First-principles data

Within r2SCAN, tetragonal FeCoK₂O₄ [I4̄] is found to have a net spin moment of 0.1 μB/atom.
orthorhombic LiGeBr₃ [Pnma] was studied in r²SCAN+rVV10, where its net spin moment equals 0.0 μB/atom.